Simulation summary

Formula & Space group & Method & Spin magnetisation [T] \\
\hline
AgPd$_8$V$_2$ & C2/m, no. 12 & r²SCAN with spin–orbit coupling & 0.26 \\
Fe$_8$HfW$_3$ & P3m1, no. 156 & r²SCAN with spin–orbit coupling & 1.44 \\
AuMnPd$_2$ & P4/mmm, no. 123 & r²SCAN with spin–orbit coupling & 0.85 \\
Fe$_5$NbV$_4$ & P4/mmm, no. 123 & r²SCAN with spin–orbit coupling & 0.44 \\